DFT results

crystal, space group, system, theory, remark, defect formation energy with E_F halfway between the VBM and CBM [eV]
Tl2HfSe3, P21/m, "V on Hf's site, in the growth that favours it most", r2SCAN+rVV10 with HSE06 band edges, further charges may be stable, -0.05
Sc₂Se₂S, C2/m, "V_Se, in the growth environment that most promotes this defect", r2SCAN with HSE06 band edges, further charges may be stable, 1.27
NbSeCl₃, P2/c, "V_Se, in the growth environment that most promotes this defect", r2SCAN+rVV10 with HSE06 band edges, -, 0.62
Tb3CuSnS7, P63, "Mg on Cu's site, in the growth that favours it most", r2SCAN with HSE06 band edges, further charges may be stable, 1.04